Calculated properties

HLE16 predicts that AgCuAlInS₄ (I4̄) has a calculated E_g of 1.62 eV.
r2SCAN predicts that YbPd3B (Pm-3m) has an ω_p of 3.18 eV, a Fermi velocity v_F (rms) of 1.79 ×10⁵ m/s and a ρλ of 12.5 ×10⁻¹⁶ Ω m².
PBEsol predicts that SrMn₂Sb₂ (P3̄m1) (-2% (0001) biaxial strain) (remark: not the ground state) has a lowest zone-center optical phonon frequency (negative if imaginary) of 52.12 cm-1.
r2SCAN predicts that MoPd6Sn (P4/mmm) has an average interband contribution to Im(ε) in the 800–2500 nm range of 46.
r2SCAN gives LaNi₄Zn (Cmmm) a real permittivity ε′ at 633 nm of -6.8 and an imaginary relative permittivity (2nk) at 633 nm of 23.
r2SCAN predicts that Ti₅CoAs₂ (I4/mcm) has a mean atoms-in-molecules (AIM) basin volume for Ti of 11.5 Å³, a mean atoms-in-molecules (AIM) basin volume for Co of 17.9 Å³ and a mean atoms-in-molecules (AIM) basin volume for As of 23.2 Å³.
vdW-DF2 gives fluorite-type strontium chloride (Fm3̄m) a lattice constant a of 7.114 Å. Experimentally, SrCl2 (Fm-3m) has a = 6.99 Å (CaF2 type).
r2SCAN predicts that Zr3Cu4Sn6 (I4/mmm) has a formation enthalpy of -0.23 eV/atom.
r2SCAN+D3(BJ) predicts that C6Cl6 (P21/c) has a directionally averaged hole effective mass (harmonic mean) of 1.555 m_e.
r2SCAN predicts that a-Ni₆₁Si₃₉ (remark: a learned potential made the glass; this method failed its lab check) has a total thermal conductivity λ at T = 100 K of 1.84 W/m-K, a total thermal conductivity λ at T = 150 K of 2.63 W/m-K, a total thermal conductivity λ at T = 200 K of 3.36 W/m-K, a total thermal conductivity λ at T = 250 K of 4.07 W/m-K, a total thermal conductivity λ at T = 400 K of 6.14 W/m-K and a total thermal conductivity λ at T = 500 K of 7.51 W/m-K.
HSE06 + spin-orbit coupling predicts that holes in Mg₇SiN₆ (Ibam) has a (PF/τ)_max (300 K, abs(S) ≥ 100 μV/K) of 4.5 ×10¹⁰ W/(m K² s).
r2SCAN predicts that RbSrNbO₄ (P2₁/m) has an occupation n_4p per Rb atom of 6.0, a band center ε_4p − E_VBM of occupied Rb states of -8.78 eV, an occupation n_4d per Nb atom of 2.7, a band center ε_4d − E_VBM of occupied Nb states of -2.34 eV, an occupation n_2p per O atom of 5.0 and a band center ε_2p − E_VBM of occupied O states of -1.18 eV.